DFT results

1. monoclinic CuGeSiP3 (space group Cm): r2SCAN+rVV10 volume per atom 18 A^3/atom